First-principles data

L12 Pt3Zr (space group Pm-3m) by r2SCAN -> center of gravity of the occupied Pt d-projected DOS -4.49 eV